First-principles data

Formula & Symmetry & Case & Method & Remark & Result \\
\hline
trigonal BaV2SbO8 & P-3 & - & HSE06 & - & calculated minimum direct band gap 0.85 eV \\
hexagonal AgZn3 & P63/mmc & - & r²SCAN & - & ρλ along the worst axis 10.4 ×10⁻¹⁶ Ω m² \\
monoclinic AgZnGaTe3 & Cm & - & r2SCAN + spin-orbit coupling & The undoped crystal's own electrons and holes change the coefficient by 10 μV/K or more up to 10¹⁸ per cm³ at 600 K and up to 10¹⁹ at 900 K, and the second set's often at heavier doping and lower temperature too. Those values, of which some even have their sign reversed, hang on the gap, and on giving electrons and holes the same relaxation time. r2SCAN usually makes a gap too narrow. HSE06 gives these bands a gap of 0.83 eV & intrinsic electrical conductivity divided by the relaxation time at room temperature 0.00023 ×10¹⁸ per Ω m s; intrinsic electrical conductivity divided by the relaxation time at 600 K 0.050 ×10¹⁸ per Ω m s; intrinsic electrical conductivity divided by the relaxation time at 900 K 0.42 ×10¹⁸ per Ω m s \\
rhombohedral CaAl2As2O7 & R32 & - & r²SCAN & - & (∂Eg/∂T)_V at room temperature -1.08 meV/K; band gap ZPR at fixed lattice parameters -810 meV; constant-volume vibrational band-gap renormalisation at room temperature -1010 meV \\
trigonal MnTiTeO6 & P-31c & - & r2SCAN+U & - & first moment of the normalized manganese partial phonon density of states 157 cm-1; first moment of the normalized titanium partial phonon density of states 309 cm-1; first moment of the normalized tellurium partial phonon density of states 247 cm-1; first moment of the normalized oxygen partial phonon density of states 463 cm-1 \\
Zr2Co3Ga & P63/mmc & - & r²SCAN & - & mean Bader basin volume V_Bader of Zr 14.2 Å^3; mean Bader basin volume V_Bader of Co 14.5 Å^3; mean Bader basin volume V_Bader of Ga 16.1 Å^3 \\
cubic RhZn3 & Pm-3m & - & r²SCAN & - & imaginary dielectric function ε2 (interband only) at 3 eV 8.3; imaginary dielectric function ε2 (interband only) at 5 eV 7.6 \\
Mg2CdZnO4 & Cm & +0.5% biaxial strain in the (001) plane & r²SCAN & - & softest optical mode frequency at q = 0 (negative if unstable) 76.00 cm-1; orientationally averaged electronic relative permittivity εr,∞ 3.654; direction-averaged n(0) 1.912 \\